Simulation summary

CaGaAl (C2/m); r2SCAN; Vzz at the Ca nucleus 0.89 ×10²¹ V/m²; electric field gradient asymmetry η at the calcium nucleus 0.24; absolute value of eQV_zz/h at the calcium nucleus 0.877 MHz; highest nuclear quadrupole resonance frequency of calcium 0.187 MHz; Vzz at the Ga nucleus 2.53 ×10²¹ V/m²; electric field gradient asymmetry η at the gallium nucleus 0.61
RbNaNiP2 (Cmcm); r2SCAN; Vzz at the P nucleus 6.08 ×10²¹ V/m²; electric field gradient asymmetry η at the phosphorus nucleus 0.30
K2AgCaBr5 (Cmc2_1); r2SCAN+rVV10; Vzz at the Ag nucleus 10.4 ×10²¹ V/m²; electric field gradient asymmetry η at the silver nucleus 0.53; Vzz at the Ca nucleus 0.93 ×10²¹ V/m²; electric field gradient asymmetry η at the calcium nucleus 0.57; absolute value of eQV_zz/h at the calcium nucleus 0.913 MHz; highest nuclear quadrupole resonance frequency of calcium 0.189 MHz
KVHBP2O9 (P-1); r2SCAN+U; Vzz at the B nucleus 0.35 ×10²¹ V/m²; electric field gradient asymmetry η at the boron nucleus 0.65; absolute value of eQV_zz/h at the boron nucleus 0.341 MHz; highest nuclear quadrupole resonance frequency of boron 0.182 MHz
Na3Pd3Cd2 (P-62m); r2SCAN; Vzz at the Na nucleus -1.42 ×10²¹ V/m²; electric field gradient asymmetry η at the sodium nucleus 0.68; absolute value of eQV_zz/h at the sodium nucleus 3.57 MHz; highest nuclear quadrupole resonance frequency of sodium 1.92 MHz; Vzz at the Pd nucleus -7.44 ×10²¹ V/m²; electric field gradient asymmetry η at the palladium nucleus 0.49
Ru2Rh5Pt5 (C2/m); r2SCAN; Vzz at the Ru nucleus -1.33 ×10²¹ V/m²; electric field gradient asymmetry η at the ruthenium nucleus 0.87; absolute value of eQV_zz/h at the ruthenium nucleus 14.8 MHz; highest nuclear quadrupole resonance frequency of ruthenium 3.99 MHz
CoTi3Sn2(PO4)6 (P1); r2SCAN+U; Vzz at the Co nucleus 9.25 ×10²¹ V/m²; electric field gradient asymmetry η at the cobalt nucleus 0.18; absolute value of eQV_zz/h at the cobalt nucleus 94.0 MHz; highest nuclear quadrupole resonance frequency of cobalt 20.1 MHz
ZrTi2Ni2Pd2As4 (Pm); r2SCAN; Vzz at the Zr nucleus -1.74 ×10²¹ V/m²; electric field gradient asymmetry η at the zirconium nucleus 0.43; absolute value of eQV_zz/h at the zirconium nucleus 7.42 MHz; highest nuclear quadrupole resonance frequency of zirconium 2.15 MHz
SrPt2InSb (P2_1/m); r2SCAN; Vzz at the Sr nucleus 2.62 ×10²¹ V/m²; electric field gradient asymmetry η at the strontium nucleus 0.72; absolute value of eQV_zz/h at the strontium nucleus 19.3 MHz; highest nuclear quadrupole resonance frequency of strontium 3.08 MHz; Vzz at the In nucleus -1.34 ×10²¹ V/m²; electric field gradient asymmetry η at the indium nucleus 0.89
BaRhP (Cmce); r2SCAN; Vzz at the P nucleus -5.32 ×10²¹ V/m²; electric field gradient asymmetry η at the phosphorus nucleus 0.88
Mg4Rh5Sn (P4/mmm); r2SCAN; Vzz at the Sn nucleus -5.12 ×10²¹ V/m²; electric field gradient asymmetry η at the tin nucleus 0.00
Y4NiAl (F-43m); r2SCAN; Vzz at the Ni nucleus 6.65 ×10²¹ V/m²; electric field gradient asymmetry η at the nickel nucleus 0.00; absolute value of eQV_zz/h at the nickel nucleus 26.1 MHz; highest nuclear quadrupole resonance frequency of nickel 13.0 MHz; Vzz at the Al nucleus 1.17 ×10²¹ V/m²; electric field gradient asymmetry η at the aluminum nucleus 0.00
YPt2Zn4 (P4_2/mnm); r2SCAN; Vzz at the Y nucleus -4.16 ×10²¹ V/m²; electric field gradient asymmetry η at the yttrium nucleus 0.26; Vzz at the Zn nucleus 6.27 ×10²¹ V/m²; electric field gradient asymmetry η at the zinc nucleus 0.29; absolute value of eQV_zz/h at the zinc nucleus 18.5 MHz; highest nuclear quadrupole resonance frequency of zinc 5.46 MHz
Pt2Ga (P6_3/mmc); r2SCAN; Vzz at the Ga nucleus 9.32 ×10²¹ V/m²; electric field gradient asymmetry η at the gallium nucleus 0.00; absolute value of eQV_zz/h at the gallium nucleus 38.5 MHz; highest nuclear quadrupole resonance frequency of gallium 19.3 MHz
CaBiSbO6 (P-31c); r2SCAN; Vzz at the O nucleus -10.2 ×10²¹ V/m²; electric field gradient asymmetry η at the oxygen nucleus 0.73; absolute value of eQV_zz/h at the oxygen nucleus 6.30 MHz; highest nuclear quadrupole resonance frequency of oxygen 1.74 MHz
C26H34Br4Ru2 (P-1); r2SCAN+rVV10; Vzz at the Ru nucleus 8.49 ×10²¹ V/m²; electric field gradient asymmetry η at the ruthenium nucleus 0.64; absolute value of eQV_zz/h at the ruthenium nucleus 94.5 MHz; highest nuclear quadrupole resonance frequency of ruthenium 26.5 MHz